First-principles data

Formula, Symmetry, Theory, Result
C12H11N5O, P21, r²SCAN+rVV10, stiffness coefficient c44 4.4 GPa; stiffness coefficient c55 7.4 GPa; stiffness coefficient c66 5.4 GPa; stiffness coefficient c15 7.2 GPa; stiffness coefficient c25 2.5 GPa; stiffness coefficient c35 1.6 GPa
BaCa(BO3)F, Cm, r2SCAN, stiffness coefficient c11 124 GPa; stiffness coefficient c12 55.1 GPa; stiffness coefficient c13 49.3 GPa; stiffness coefficient c22 155 GPa; stiffness coefficient c23 45.6 GPa; stiffness coefficient c33 128 GPa